According to DFT (r2SCAN), S3 Se1 Th4 (space group Cmmm) has a unit cell volume of 386.2 Å³ and a number of formula units Z of 2.
At the vdW-DF3-opt2 level, S3 Ta1 (space group Pnma) shows a cell volume (Z = 4) of 286.7 Å³.
At the DFT (PBEsol) level, Cd3 Se1 Te2 (space group P-3m1) shows a unit cell volume (6 atoms) of 151.4 Å³ and a volume per atom of 25.24 Å³.
According to GFN1-xTB (tight binding), Ge1 Si8 Sn1 (space group R3m) has a unit-cell volume (hexagonal axes) of 690.6 Å³, a number of atoms in the cell of 30 and a volume per atom of 23.02 Å³.
At the HSE03 level, Ge1 Si1 Ta1 (space group P3<sub>1</sub>12) shows a unit cell volume of 136.8 Å³ and a number of formula units Z of 3.
According to PET-OMAD-S (machine-learned potential), antifluorite Li<sub>2</sub>S has a unit cell volume of 180.6 Å³, a number of formula units Z of 4 and a volume per atom of 15.05 Å³.
At the DFT (r2SCAN) level, TlGaF6 (space group R-3) shows a cell volume V (hexagonal axes) of 319.7 Å³, a number of atoms in the cell of 24 and a volume per atom of 13.32 Å³.
According to DFT (r2SCAN), Cr1 Ge1 Ru2 (space group P4/mmm) has a unit-cell volume of 53.56 Å³ and a number of formula units Z of 1.